Calculated properties

compound  symmetry  theory  elastic constant C$_{11}$ [GPa]  elastic constant C$_{12}$ [GPa]  elastic constant C$_{13}$ [GPa]  elastic constant C$_{33}$ [GPa]  elastic constant C$_{44}$ [GPa]  elastic constant C$_{15}$ [GPa]
trigonal YMn₂O₆ (yttrium manganese oxide)  No. 162  r²SCAN+U  267  149  121  204  73.3  29.4